1. N [Immm, No. 71], at 1.5 gigapascals: TASK median optical excitation energy 12.54 eV
2. K6OSe2 [P-3m1, No. 164], strained +1.5% in shear between [1-100] and [0001]: HSE06+BSE median optical excitation energy 4.988 eV
3. SnGeSe2Te2 [P1, No. 1]: HSEsol median optical excitation energy 3.976 eV
4. CuHg2BS4 [I-4]: PBEsol median optical excitation energy 3.143 eV
5. tetragonal YNbO4 [I41/a]: r2SCAN median optical excitation energy 8.589 eV
6. tetragonal scheelite BiVO4 [I41/a]: MS-PBEl median optical excitation energy 5.667 eV
7. Al3B3N3SbP2 [P31m, No. 157]: PBEsol+D3(BJ) median optical excitation energy 5.152 eV
8. TiGeO4 [I-4, No. 82], in the SiGeO4 lattice: optPBE-vdW median optical excitation energy 7.652 eV